Simulation summary

Pd3Si in Pnma
functional: r²SCAN
calculated VBM–CBM gap: 0.0 eV